First-principles data

Crystal, Space group, Method, Result
CsMnPuCl₆, P312, r2SCAN+U, magnitude of the spin contribution to the manganese magnetic moment in the presence of SOC 4.51 μ_B; magnitude of the spin contribution to the plutonium magnetic moment in the presence of SOC 4.55 μ_B; net spin moment with SOC 0.14 μB per formula unit
VIn₃O₄Cl₄, Fmm2, HSE06+D3(BJ), K0 42 GPa